DFT results

rhombohedral perovskite PrAlO3
functional: revPBE
isotropic shear modulus: 112 GPa
isotropic Young's modulus: 277 GPa
isotropic Poisson's ratio: 0.234
elastic constant C11: 331 GPa
elastic constant C12: 110 GPa
elastic constant C13: 79.3 GPa

CaBi2O6 (space group P-31m), +0.5% biaxial strain in the (0001) plane
functional: BLYP+D3(BJ)
remark: doubtful: it relaxed to a cell whose proportions differ from the given one's by over 8%
lowest optical phonon at the zone centre (negative if imaginary): 47.16 cm⁻¹

amorphous Ni81Zr19
functional: DFT-r2SCAN
remark: a learned potential made the glass; this method failed its lab check
vibrational thermal conductivity at 300 K: 0.82 W/(m K)

Y3Rh2Si3 (space group Cmcm), gallium dissolved at low concentration
functional: DFT-r2SCAN
remark: it replaces Si; with a chemical potential of -1.31 eV for the replaced atom
heat of solution from its element: -0.86 eV